Within r2SCAN meta-GGA, LiIrBi2O6 [R3] (-3.6% biaxial strain in the (11-20) plane) is found to have a minimum optical phonon frequency ω_min at the Γ point (imaginary modes negative) of 89.44 1/cm. Within HISS, Be4Te3Se [Amm2] (+3% biaxial strain in the (010) plane, other dimensions held) is found to have a minimum optical phonon frequency ω_min at the Γ point (imaginary modes negative) of 39.66 1/cm. IrBaSiO6 [P312] (+1% uniaxial strain along [11-20]) was studied in DFT (PBEsol) (remark: doubtful), where its minimum optical phonon frequency ω_min at the Γ point (imaginary modes negative) equals 83.03 1/cm. In3CdBa [I-4m2] (+2% uniaxial strain along [100]) was studied in r2SCAN meta-GGA, where its minimum optical phonon frequency ω_min at the Γ point (imaginary modes negative) equals 26.42 1/cm. Fe5Ga [C2/m] (+2.4% uniaxial strain along [010]) was studied in r2SCAN meta-GGA, where its minimum optical phonon frequency ω_min at the Γ point (imaginary modes negative) equals 117.7 1/cm. PtHfS4 [P-3m1] was studied in SevenNet-0+D3(BJ) (machine-learned potential), where its minimum optical phonon frequency ω_min at the Γ point (imaginary modes negative) equals 27.90 1/cm. Within r2SCAN meta-GGA, Ga6Si5 [R-3c] (on the lattice of Al6Si5) is found to have a minimum optical phonon frequency ω_min at the Γ point (imaginary modes negative) of 52.95 1/cm. delafossite CoPdO2 (+2.4% biaxial strain in the (0001) plane) was studied in r2SCAN meta-GGA, where its minimum optical phonon frequency ω_min at the Γ point (imaginary modes negative) equals 162.1 1/cm.